Crystal, Symmetry, Case, Theory, Result
PdFeSb₄ (010), No. 14, 12.7-Å-thick slab, PBEsol, density of states within about 0.2 eV of the Fermi level 0.468 states/eV per atom
A15 V₃Ge, -, strained +3.6% in shear between [110] and [001], PBEsol, density of states within about 0.2 eV of the Fermi level 1.467 states/eV per atom; energy relative to the unstrained cell 1.738 meV/atom; shear stress 1.827 GPa
Ir₂FeHf, No. 123, -, PBEsol, density of states within about 0.2 eV of the Fermi level 1.008 states/eV per atom; mean Fermi velocity 3.681 10⁵ m/s; spin polarisation near the Fermi level -40.56 %; shear modulus (Hill average) 121.6 GPa; Young's modulus (Hill average) 313.4 GPa; elastic constant C11 349.6 GPa
GaRuPdHf, No. 216, -, WC, density of states within about 0.2 eV of the Fermi level 0.657 states/eV per atom; mean Fermi velocity 4.094 10⁵ m/s
In₄NAs₂Bi, No. 160, with the lattice vectors of In₄NAs₂Sb, LDA, density of states within about 0.2 eV of the Fermi level 0.151 states/eV per atom
PtNb2S4Se2, C2/m, "+2.4% biaxial strain in the (010) plane, other dimensions held", r2SCAN+D3(BJ), "density of states within about 0.2 eV of the Fermi level 0.173 states/eV per atom; energy relative to the unstrained cell 8.694 meV/atom; mean in-plane stress, positive in tension 2.681 GPa"
AlWNbTi, No. 99, under 7.5 GPa, PBEsol, density of states within about 0.2 eV of the Fermi level 0.534 states/eV per atom; mean Fermi velocity 2.951 10⁵ m/s
Cu₂YMg, No. 225, -, HSE06, density of states within about 0.2 eV of the Fermi level 0.666 states/eV per atom; mean Fermi velocity 6.160 10⁵ m/s
Al₄NiPtRu₂ (11-20), No. 166, 4.2-Å-thick slab, r2SCAN+rVV10, density of states within about 0.2 eV of the Fermi level 0.643 states/eV per atom
ordered Sn₀.₂₅Si₀.₂₅Ge₀.₅, No. 156, -, r2SCAN, density of states within about 0.2 eV of the Fermi level 0.046 states/eV per atom
AlZn₂Cu (100), No. 59, 4.3-Å-thick slab, r2SCAN+rVV10, density of states within about 0.2 eV of the Fermi level 0.292 states/eV per atom
Fe₃WSi₂, No. 123, -0.75% strain applied along the [100] axis, mTASK, density of states within about 0.2 eV of the Fermi level 0.370 states/eV per atom
Ta3PtB4, Pmmm, -, BLYP, density of states within about 0.2 eV of the Fermi level 0.404 states/eV per atom
La2Sc2HfZrPt4, C222, -, AM05, density of states within about 0.2 eV of the Fermi level 0.839 states/eV per atom
Al₂Fe₃B₂ (110), No. 65, 8.5-Å-thick slab, PBEsol, density of states within about 0.2 eV of the Fermi level 0.693 states/eV per atom; spin polarisation near the Fermi level -14.67 %; largest spin moment on one atom 2.154 μB
Sc₅SiSe₄ (100), No. 87, 8.6-Å-thick slab, optB88-vdW, density of states within about 0.2 eV of the Fermi level 0.547 states/eV per atom